Computed values

## mayenite electride (C12A7:e-)
r2SCAN meta-GGA results
average linear TEC at T = 1000 K: 7.5 ppm/°C
average linear TEC at T = 1300 K: 7.6 ppm/°C

## silicon diphosphate (SiP₂O₇) (P2₁), spin-restricted
r2SCAN meta-GGA results
density: 3.42 g/cm³
cohesion energy: 5.57 eV/atom
expt.: SiP2O7 (AIII, monoclinic, P21/c): density 3.046 g/cm³ (single crystal, X-ray density, X-ray diffraction)

## Cu₁₂Sb₃AsS₁₆ (Amm2), 121Sb Mössbauer spectrum
r2SCAN meta-GGA results
average isomer shift relative to InSb: -0.89 mm/s

## CuFeSe4 (P21/c)
r2SCAN with spin–orbit coupling results
orbital moment μ_L of Fe for b-axis magnetisation: 0.066 μ_B

## Mn₃CoB₄ (Pm)
r2SCAN with spin–orbit coupling results
magnetization due to electron spin: 1.20 T

## Al4SbSiTe3 (P3m1)
HSE06 hybrid DFT results
computed smallest valence-to-conduction band separation at the same k-point: 0.81 eV
bandgap calculated with spin–orbit coupling (SOC): 0.58 eV

## BaBe2N2 (I4/mcm)
r2SCAN meta-GGA results
computed smallest valence-to-conduction band separation at the same k-point: 1.64 eV

## B11 TiAu (P4/nmm)
rVV10 results
E_form: -0.4 eV/atom

## SrMg₂Ir₂ (I4/mmm)
r2SCAN meta-GGA results
spectral reflectance R(λ) at 450 nm: 56 %
spectral reflectance R(λ) at 550 nm: 55 %
spectral reflectance R(λ) at 633 nm: 54 %
spectral reflectance R(λ) at 650 nm: 53 %

## CoIrNi₄Cu₂ (I4/mmm)
HSE06 hybrid DFT results
computed E_g: 0.0 eV

## NaCl-type magnesium selenide, Mg interstitial (Mgᵢ), Δμ at the growth limit of lowest defect ΔH_f
r2SCAN with HSE06 band edges results
remark: further charges may be stable
midgap formation energy: 1.22 eV

## LaCo₈P₅ (Pmmn)
r2SCAN meta-GGA results
elastic constant C11: 296 GPa
elastic constant C12: 121 GPa
elastic constant C13: 108 GPa
elastic constant C22: 281 GPa
elastic constant C23: 136 GPa
elastic constant C33: 354 GPa

## silver tetraiodobismuthate (AgBiI₄) (P2/c)
r2SCAN+D4 results
cell volume per atom: 39 Å^3/atom

## scandium sesquitelluride (Sc₂Te₃) (C2/m), temp. 300 K
r2SCAN+rVV10 results
median MFP of heat-carrying phonons: 55 nm
median v_g (heat carriers): 1.9 km/s
median τ of heat-carrying phonons: 26 ps

## LaIrSn₃ (I4mm), 119Sn Mössbauer spectrum
r2SCAN meta-GGA results
average Mössbauer isomer shift (IS) referenced to CaSnO₃ or SnO₂: 1.97 mm/s

## Mg₂InPN₄ (Pmn2₁), Fe-on-Mg substitution (Fe_Mg), in equilibrium with the competing phases the host would decompose into
r2SCAN with HSE06 band edges results
E_f(q = +1, E_F = E_VBM): -1.71 eV
E_f(q = 0, E_F = E_VBM): 0.34 eV
E_f(q = -1, E_F = E_VBM): 3.92 eV

## In₀.₃₁₂₅Ga₀.₆₈₇₅As₀.₀₆₂₅Sb₀.₉₃₇₅/In₀.₇₅Al₀.₂₅As, pseudomorphic on InAs(001)
HSE06 with spin–orbit coupling results
conduction band offset (In₀.₇₅Al₀.₂₅As relative to In₀.₃₁₂₅Ga₀.₆₈₇₅As₀.₀₆₂₅Sb₀.₉₃₇₅): -0.409 eV
valence band offset (In₀.₃₁₂₅Ga₀.₆₈₇₅As₀.₀₆₂₅Sb₀.₉₃₇₅ relative to In₀.₇₅Al₀.₂₅As): 0.763 eV
computed band gap of In₀.₃₁₂₅Ga₀.₆₈₇₅As₀.₀₆₂₅Sb₀.₉₃₇₅: 0.319 eV
computed band gap of In₀.₇₅Al₀.₂₅As: 0.674 eV

## NdScO₃(101)/AuBr(001)
r2SCAN+rVV10 with HSE06 band edges results
remark: 4f levels left out
valence band offset (NdScO₃ relative to AuBr): -0.939 eV
conduction band offset (NdScO₃ relative to AuBr): 2.68 eV

## ScI2 (P63mc)
HSE06 hybrid DFT results
computed E_g: 0.6 eV

## NbSiC2 (Pmc21)
HSE06 hybrid DFT results
density of electronic states g(E) within roughly 0.2 eV on either side of the Fermi level: 0.297 states/eV per atom

## RbGdBeF₆ (P2₁/m)
r2SCAN meta-GGA results
main component V_zz of the EFG tensor at Rb: 1.58 ×10²¹ V/m²
electric field gradient asymmetry η at the rubidium nucleus: 0.47
magnitude of the Rb quadrupole coupling constant: 5.09 MHz
highest zero-field quadrupole resonance frequency of the Rb nuclei: 2.63 MHz
main component V_zz of the EFG tensor at Gd: 7.87 ×10²¹ V/m²
electric field gradient asymmetry η at the gadolinium nucleus: 0.63

## Cs₃CoCl₅ (I4/mcm)
HSE06 hybrid DFT results
ε_inf: 2.62
RI: 1.62
birefringence: 0.005
normal-incidence reflectance below the band gap: 0.056
clamped-ion polarisability: 25.0 Å³ per formula unit

## hafnium(IV) oxide (HfO₂) (P4₂/nmc), (110) in-plane biaxial strain of -1.5%
r2SCAN meta-GGA results
a-axis length: 3.545 Å
length of lattice vector c: 5.096 Å
density: 10.92 g/cm³
average nearest-neighbor distance: 2.051 Å
shortest Hf–X distance (X in the first shell): 2.051 Å
longest center-to-vertex distance in the Hf coordination polyhedron: 2.332 Å
expt.: unstrained HfO2 (phase not stated): density 10.2 g/cm³

## ScZr₂Pt (Immm)
r2SCAN meta-GGA results
electronic density of states at the Fermi level N(E_F): 0.62 per eV per atom